First-principles data

Within r2SCAN+D3(BJ), C14H12F4I2N2 [P21/c] is found to have a volume of the conventional unit cell (Z = 2) of 795.8 Å³.

Within r²SCAN, Al3Ti4Si [P4/mmm] is found to have a volume of the conventional unit cell of 124.1 Å³, a number of atoms in the cell of 8 and a volume per atom of 15.51 Å³.

Within PBE+U, Fe9Cr3O16 [Pmm2] is found to have a volume of the conventional unit cell of 319.2 Å³ and a number of atoms in the cell of 28.

CsSb3O4Br2 [Amm2] was studied in r²SCAN, where its volume of the conventional unit cell equals 455.4 Å³, its number of formula units Z equals 2 and its volume per atom equals 22.77 Å³.

Within PBEsol+U, Pb2SSe [P3m1] is found to have a volume of the conventional unit cell of 132.5 Å³ and a number of atoms in the cell of 4.

Within HSE, AgCuBeGeS4 [I-4] is found to have a volume of the conventional unit cell of 297.9 Å³ and a number of atoms in the cell of 16.

Within vdW-DF-cx, GaCuI4 [Pban] is found to have a volume of the conventional unit cell of 410.6 Å³, a number of formula units Z of 2 and a volume per atom of 34.22 Å³.

Within GFN1-xTB (tight binding), GeSi2N4 [P2_1/m] is found to have a volume of the conventional unit cell of 165.7 Å³, a number of atoms in the cell of 14 and a volume per atom of 11.83 Å³.

CuCa2O3 [Immm] was studied in DFT-LDA, where its volume of the conventional unit cell equals 143.4 Å³ and its number of atoms in the cell equals 12.

Ag4ScY [P4/mmm] was studied in r²SCAN, where its volume of the conventional unit cell equals 119.3 Å³ and its number of formula units Z equals 1.

Within r2SCANh, Zn15Sn8GeSi8P32 [P-4] is found to have a volume of the conventional unit cell of 1332 Å³, a number of atoms in the cell of 64 and a volume per atom of 20.82 Å³.

Within DFT-LDA, Ga2CO [P3m1] is found to have a volume of the conventional unit cell of 47.92 Å³, a number of atoms in the cell of 4 and a volume per atom of 11.98 Å³.

ZnGeN2 [P3m1] was studied in GGA-PBEsol, where its volume of the conventional unit cell (4 atoms) equals 46.08 Å³.

Ca16Ge15SbO48 [P-1] was studied in r2SCANh, where its volume of the conventional unit cell equals 836.8 Å³ and its number of formula units Z equals 1.

Within PET-MAD-S 1.6 (machine-learned potential), PbNa [Pm-3m] is found to have a volume of the conventional unit cell of 54.60 Å³ and a number of atoms in the cell of 2.

SrTaNO2 [Pmc21] was studied in MACE-MPA-0 (machine-learned potential), where its volume of the conventional unit cell equals 135.8 Å³, its number of atoms in the cell equals 10 and its volume per atom equals 13.58 Å³.

Within r²SCAN, monoclinic ZnAs2 is found to have a volume of the conventional unit cell of 559.2 Å³ and a number of formula units Z of 8.

Zn2SeTe [I-42d] was studied in PET-OMat-S (machine-learned potential), where its volume of the conventional unit cell equals 423.5 Å³ and its number of formula units Z equals 4.

Within r²SCAN, rock-salt PbSe is found to have a volume of the conventional unit cell of 235.8 Å³ and a number of formula units Z of 4.

Within MACE-MPA-0+D3(BJ) (machine-learned potential), α-Si3N4 [P31c] is found to have a volume of the conventional unit cell (Z = 4) of 292.9 Å³.

4H-ZnS was studied in GGA-PBE, where its volume of the conventional unit cell equals 161.4 Å³ and its number of atoms in the cell equals 8.

Within r2SCAN+D3(BJ), C3H7PO2 [P-1] is found to have a volume of the conventional unit cell (Z = 2) of 263.4 Å³.

AuCaAs [P6_3/mmc] was studied in r²SCAN, where its volume of the conventional unit cell (6 atoms) equals 134.2 Å³.

LuCuPbSe3 [Cmcm] was studied in r²SCAN, where its volume of the conventional unit cell equals 565.4 Å³ and its number of formula units Z equals 4.